Calculated properties

AlTeSe4 (#10) by r2SCAN+rVV10 → computed band gap 0.00 eV